r2SCAN run on Fe2CoAl (space group Immm) finished: states at the Fermi level per eV per atom of its element (Fe 3d) = 0.59, states at the Fermi level per eV per atom of its element (Co 3d) = 0.59, states at the Fermi level per eV per atom of its element (Al 3p) = 0.22
r2SCAN run on HfCrMn (space group Pm) finished: states at the Fermi level per eV per atom of its element (Hf 5d) = 0.64, states at the Fermi level per eV per atom of its element (Cr 3d) = 0.57, states at the Fermi level per eV per atom of its element (Mn 3d) = 0.39
r2SCAN run on monoclinic Sr2Rh2P (space group #15) finished: states at the Fermi level per eV per atom of its element (Sr 4d) = 0.066, states at the Fermi level per eV per atom of its element (Rh 4d) = 0.070, states at the Fermi level per eV per atom of its element (P 3p) = 0.10
r2SCAN run on tetragonal BaPt4In4 (space group #137) finished: states at the Fermi level per eV per atom of its element (Ba 5d) = 0.33, states at the Fermi level per eV per atom of its element (Pt 5d) = 0.29, states at the Fermi level per eV per atom of its element (In 5s) = 0.082, states at the Fermi level per eV per atom of its element (In 5p) = 0.51
r2SCAN run on monoclinic Ag2CuTe2S6 (space group #12) finished: states at the Fermi level per eV per atom of its element (Ag 4d) = 0.18, states at the Fermi level per eV per atom of its element (Cu 3d) = 0.56, states at the Fermi level per eV per atom of its element (Te 5s) = 0.054, states at the Fermi level per eV per atom of its element (Te 5p) = 0.042, states at the Fermi level per eV per atom of its element (S 3p) = 0.33
r2SCAN run on La2Pt4InGa3 (space group P-4m2) finished: states at the Fermi level per eV per atom of its element (Ga 4p) = 0.60
r2SCAN run on BaAu2In (space group P63/mmc) finished: states at the Fermi level per eV per atom of its element (Ba 5d) = 0.50, states at the Fermi level per eV per atom of its element (Au 5d) = 0.088, states at the Fermi level per eV per atom of its element (In 5s) = 0.065, states at the Fermi level per eV per atom of its element (In 5p) = 0.96
r²SCAN+rVV10 run on monoclinic Ag2MnV2Te6 (space group #12) finished: states at the Fermi level per eV per atom of its element (Ag 4d) = 0.044, states at the Fermi level per eV per atom of its element (Mn 3d) = 0.17, states at the Fermi level per eV per atom of its element (V 3d) = 0.68, states at the Fermi level per eV per atom of its element (Te 5s) = 0.007, states at the Fermi level per eV per atom of its element (Te 5p) = 0.29